Computed values

When the monoclinic Ca₄MgRh(010) surface in C2/c (outermost layer 2 Ca, subsurface Mg) is calculated with DFT (r2SCAN), the work function is 2.91 eV.
We ran DFT (r2SCAN) on elpasolite Rb₂NaErF₆ and found that its strongest infrared line is 416 cm-1, its strongest infrared line's intensity is 855 km/mol, its total infrared intensity is 1743 km/mol and its highest polar longitudinal frequency is 475 cm-1.
When monoclinic Na₂La₂PtO₆ in C2 is calculated with DFT (r2SCAN), the nearest neighbours (Pt–O) is 2.02 Å, the nearest neighbours (Na–O) is 2.33 Å and the nearest neighbours (La–O) is 2.36 Å.
When an InP₁₋ₓSbₓ (x = 0.1875)/ZnSe₁₋ₓTeₓ (x = 0.9375) heterostructure, pseudomorphic on GaSb(110) is calculated with HSE06 with spin–orbit coupling, the hole barrier from the first layer into the second is 0.111 eV, the calculated first layer's gap is 0.564 eV and the calculated second layer's gap is 1.829 eV.